Simulation summary

According to PBEsol, YAg2B2C in I4/mmm has a resistivity times mean free path, ρλ (in the basal plane) of 13.67 10⁻¹⁶ Ω m², a resistivity times mean free path, ρλ (along c) of 16.79 10⁻¹⁶ Ω m², a Poisson's ratio (Hill average) of 0.340, a longitudinal speed of sound in a polycrystal of 5.614 km/s, a transverse speed of sound in a polycrystal of 2.768 km/s and an elastic Debye temperature of 389.9 K. At the PBEsol level, fcc Ca (-1.5% equibiaxial strain in (001)) shows a resistivity times mean free path, ρλ (in the basal plane) of 11.93 10⁻¹⁶ Ω m², a resistivity times mean free path, ρλ (along c) of 12.47 10⁻¹⁶ Ω m², an energy relative to the unstrained cell of 1.116 meV/atom and a mean in-plane stress, positive in tension of -0.306 GPa. According to r2SCAN, cubic Rb in #229 (+1.6% equibiaxial strain in (001)) has a resistivity times mean free path, ρλ (in the basal plane) of 26.47 10⁻¹⁶ Ω m² and a resistivity times mean free path, ρλ (along c) of 26.53 10⁻¹⁶ Ω m². At the LDA level, AlB2-type TaB₂ in #191 shows a resistivity times mean free path, ρλ (in the basal plane) of 5.731 10⁻¹⁶ Ω m² and a resistivity times mean free path, ρλ (along c) of 5.566 10⁻¹⁶ Ω m². According to PBEsol, MoSi2C3 in P3m1 has a resistivity times mean free path, ρλ (in the basal plane) of 20.57 10⁻¹⁶ Ω m², a resistivity times mean free path, ρλ (along c) of 99.60 10⁻¹⁶ Ω m², a Poisson's ratio (Hill average) of 0.265, a longitudinal speed of sound in a polycrystal of 9.132 km/s, a transverse speed of sound in a polycrystal of 5.165 km/s and an elastic Debye temperature of 767.0 K. According to r2SCAN, trigonal CuRh in #164 (fixed RuRh cell) has a resistivity times mean free path, ρλ (in the basal plane) of 6.551 10⁻¹⁶ Ω m² and a resistivity times mean free path, ρλ (along c) of 8.800 10⁻¹⁶ Ω m². According to r2SCAN, hexagonal HfNbN₂ in #187 (fixed HfWN₂ cell) has a resistivity times mean free path, ρλ (in the basal plane) of 10.44 10⁻¹⁶ Ω m² and a resistivity times mean free path, ρλ (along c) of 26.80 10⁻¹⁶ Ω m². At the PBEsol level, hexagonal TiAl in #187 shows a resistivity times mean free path, ρλ (in the basal plane) of 6.503 10⁻¹⁶ Ω m² and a resistivity times mean free path, ρλ (along c) of 11.57 10⁻¹⁶ Ω m². According to PBEsol, tetragonal TiAg in #129 has a resistivity times mean free path, ρλ (in the basal plane) of 11.29 10⁻¹⁶ Ω m² and a resistivity times mean free path, ρλ (along c) of 19.12 10⁻¹⁶ Ω m². According to r2SCAN, hexagonal TaVC₂ in #187 (fixed TaNbC₂ cell) has a resistivity times mean free path, ρλ (in the basal plane) of 12.23 10⁻¹⁶ Ω m² and a resistivity times mean free path, ρλ (along c) of 6.228 10⁻¹⁶ Ω m². At the PBEsol level, tetragonal NbCo₂Cu in #123 (fixed NbCo₂Al cell) shows a resistivity times mean free path, ρλ (in the basal plane) of 5.321 10⁻¹⁶ Ω m² and a resistivity times mean free path, ρλ (along c) of 6.410 10⁻¹⁶ Ω m². At the r2SCAN level, body-centered tetragonal In shows a resistivity times mean free path, ρλ (in the basal plane) of 6.802 10⁻¹⁶ Ω m² and a resistivity times mean free path, ρλ (along c) of 7.761 10⁻¹⁶ Ω m².